Simulation summary

monoclinic NaCuPaSe₄ [P2₁/m] by r²SCAN => energy above the ground-state hull 21 meV/atom, E_coh 4.20 eV atom⁻¹, D(EF) 0.12 per eV per atom, γ_band 2.03 mJ/(mol K²), crystallographic density Dx 6.22 g/cm^3, E_form (SOC) -1.148 eV atom⁻¹
orthorhombic LaPdAl₂ [Cmcm] by r²SCAN => energy above the ground-state hull 24 meV/atom, E_coh 4.57 eV atom⁻¹, D(EF) 0.75 per eV per atom, γ_band 7.12 mJ/(mol K²), crystallographic density Dx 5.67 g/cm^3